{"compound": "Fe2Ni6Ge", "space_group": "C2/m, no. 12", "method": "r²SCAN", "magnetisation [T]": 1.11, "spin polarisation at Fermi level [%]": -54}
{"compound": "Tl2UF6", "space_group": "Immm", "method": "r2SCAN+U", "magnetisation [T]": 0.14}
{"compound": "EuTiSiO5", "space_group": "C2/c, no. 15", "method": "r²SCAN", "magnetisation [T]": 0.85}
{"compound": "Na2Co(NO3)4", "space_group": "P21/c, no. 14", "method": "r2SCAN+U", "magnetisation [T]": 0.15}
{"compound": "CaLaGe", "space_group": "P-62m, no. 189", "method": "r²SCAN", "magnetisation [T]": 0.13, "spin polarisation at Fermi level [%]": 93}
{"compound": "Tl2Cu2US4", "space_group": "C2/m, no. 12", "method": "r²SCAN", "magnetisation [T]": 0.11}
{"compound": "filled skutterudite CaFe4P12", "method": "r²SCAN", "magnetisation [T]": 0.081, "spin polarisation at Fermi level [%]": -83}
{"compound": "V3WMn4", "space_group": "Pmmm, no. 47", "method": "r²SCAN", "magnetisation [T]": 0.21, "spin polarisation at Fermi level [%]": 21}
{"compound": "PuAmO3", "space_group": "Pnma, no. 62", "method": "r²SCAN", "magnetisation [T]": 1.65}
{"compound": "Zn2NiSeO6", "space_group": "C2/c, no. 15", "method": "r2SCAN+U", "magnetisation [T]": 0.22}
{"compound": "Co3Ir2Pt2", "space_group": "C2/m, no. 12", "method": "r²SCAN", "magnetisation [T]": 0.92, "spin polarisation at Fermi level [%]": -29}
{"compound": "WFe3Ir4", "space_group": "C2/m, no. 12", "method": "r²SCAN", "magnetisation [T]": 0.33, "spin polarisation at Fermi level [%]": -19}
{"compound": "Sc2Co3Si", "space_group": "R-3m, no. 166", "method": "r²SCAN", "magnetisation [T]": 0.37, "spin polarisation at Fermi level [%]": -6}
{"compound": "AcB12H12", "space_group": "P31c, no. 159", "method": "r²SCAN", "magnetisation [T]": 0.047, "spin polarisation at Fermi level [%]": 92}
{"compound": "Ni2CoGe", "space_group": "I4/mmm, no. 139", "method": "r²SCAN", "magnetisation [T]": 0.53, "spin polarisation at Fermi level [%]": -69}
{"compound": "CeCuF5", "space_group": "C2/c, no. 15", "method": "r²SCAN", "magnetisation [T]": 0.15, "spin polarisation at Fermi level [%]": 51}